DFT results

Formula & Space group & Method & Remark & Result \\
\hline
Pb2Zn2SeTe3 & P-4m2 & r2SCAN meta-GGA & - & conventional cell volume 277.5 Å³; number of formula units Z 1 \\
Ba3Ni2O4(PO4)2 & C2/m & r2SCAN+U & - & conventional cell volume (Z = 2) 534.3 Å³ \\
HfMoO4 & P2_1/c & r2SCAN meta-GGA & - & conventional cell volume (Z = 4) 265.2 Å³ \\
SnSe3 & P4/nmm & PET-OMAD-S (machine-learned potential) & doubtful: it relaxed to a cell whose proportions differ from the given one's by over 8% & conventional cell volume 188.9 Å³; number of atoms in the cell 8; volume per atom 23.61 Å³ \\